hexagonal LiPrGe in P-62m, conduction-band electrons / HSE06 / thermopower S with 1e+18 carriers/cm³ at 300 K: -34 μV/K / thermopower S with 1e+20 carriers/cm³ at 300 K: -40 μV/K
cubic aluminium trifluoride (AlF3) in Im-3, p-type conduction / HSE06 + spin-orbit coupling (remark: The holes are so heavy that they may hop rather than move in bands, which the calculation assumes) / maximum power factor divided by relaxation time at 300 K: 28 ×10¹⁰ W/(m K² s) / maximum power factor divided by relaxation time at 600 K: 38 ×10¹⁰ W/(m K² s) / maximum power factor divided by relaxation time at 900 K: 40 ×10¹⁰ W/(m K² s)
trigonal SrCuTeO6 in P312 / r2SCAN / stiffness coefficient c11: 204 GPa / stiffness coefficient c12: 90.1 GPa / stiffness coefficient c13: 57.9 GPa / stiffness coefficient c33: 120 GPa / stiffness coefficient c44: 41.8 GPa / stiffness coefficient c15: -17.5 GPa
Ca3ScIn4 in P4/mmm / r2SCAN / bulk elastic modulus: 44 GPa
triclinic MgV5O12 in P1 / r2SCAN+U shifted to the HSE06 gap / computed absorption threshold measured from the band-gap energy: 0.07 eV / threshold energy for direct absorption of 10 per micrometer: 1.90 eV / direct absorption coefficient at 589 nm: 8.5 per μm / limiting efficiency of a 0.5-micrometre-thick solar cell based on the direct absorption spectrum: 26.3 %
tetragonal In4SbTe3 in I4/mmm / r2SCAN+rVV10 / g(EF): 0.33 per eV per atom
BaB2S6 in Cmce / HSE06 / computed smallest direct band-gap energy Eg,dir: 3.66 eV / computed band gap with SOC: 3.60 eV
tetragonal AgGa2S4 in P-42m / r2SCAN / reflectance trough wavelength: 550 nm / R at the reflectance dip: 10 %
tetragonal Ta3Mn2Ru in P4/mmm / r2SCAN / ρ × λ (worst axis): 24.1 ×10⁻¹⁶ Ω m²
tetragonal KLiCrO4 in I-4, +2% (001) biaxial strain / HSE03 / me*: 3.71 mₑ
A15 V3Pt in Pm-3n / r2SCAN / magnetic moment: 0.00 μB per atom
Ca2Pd7Al12 in P-6 / r2SCAN (remark: metallic, and in good metals electrons carry most of the heat) / B/G ratio: 3.11 / P-wave velocity VP: 5.44 km/s / transverse elastic wave velocity vt: 2.58 km/s / Debye velocity: 2.90 km/s / TD: 337 K / glass limit of κ_lat: 0.90 W/m-K
hexagonal V5Os3B12(10-13) slab in P-6m2 / r2SCAN / surface energy γ: 3.09 J/m²
Cu2CdGeTe4 in I-42m, (001) surface, ending in half a plane of Cu over 2 Te, from the bulk band edges / r2SCAN+rVV10 / surface EA: 4.47 eV
AlN in F-43m, +2.4% shear strain between [001] and [110] / MEAM (force field) / total energy per atom referenced to zero strain: 1.835 meV per atom / shearing stress (τ): 2.360 GPa
MgBe2Te3 in Cc, Ga substituting for Be (site 1 of 2), 1 in 12 / HSE06 / substitution energy E_sub: 1.31 eV
tetragonal Mg4ZnGa5 in P4/mmm / r2SCAN / ⟨q_Bader⟩(Mg): 1.55 e / ⟨q_Bader⟩(Zn): -0.15 e / ⟨q_Bader⟩(Ga): -1.21 e
orthorhombic AcI2Cl in Cmcm / r2SCAN+rVV10 shifted to the HSE06 gap / RI (long-wavelength limit): 2.03 / electronic part of the relative permittivity (εel): 4.13 / index of refraction at 589 nm: 2.09 / long-wavelength birefringence: 0.122 / 589 nm birefringence: 0.141 / V-number: 24
Fm-3m NbN(100) on F-43m CdSe(100) / r2SCAN+rVV10 with HSE06 band edges (remark: this method failed a lab check: a barrier's change between two metals on one substrate) / ΦBn: -0.30 eV / ΦBp: 1.69 eV
monoclinic Ce(AsO4)Br in C2/m / r2SCAN + spin-orbit coupling / r2SCAN band gap with spin-orbit coupling: 0.53 eV
wurtzite GaAs in P63mc, As vacancy / r2SCAN with HSE06 band edges (remark: further charges may be stable) / full width at half maximum of the emission band at 300 K for electron capture at charge -2: 0.32 eV
Na2Zn7Al in P-4m2 / HSE06 / average volume per atom: 19.2 Å3/atom
Sr3CaMnO6 in R-3c / r2SCAN+U / Mn 3d orbital occupancy per atom: 4.8 / occupied Mn 3d band centre relative to the VBM: -3.29 eV / O 2p orbital occupancy per atom: 5.2 / occupied O 2p band centre relative to the VBM: -1.44 eV
magnesium metasilicate post-perovskite in Cmcm / r2SCAN shifted to the HSE06 gap / na(589 nm): 1.78 / RI at 589 nm (along b): 1.76 / c-axis refractive index at 589 nm: 1.74 [experiment: MgSiO3 (enstatite (orthorhombic)): refractive index = 1.65 (at 589 nm, single value); MgSiO3 (phase not stated): refractive index = 1.65 (at 589 nm)]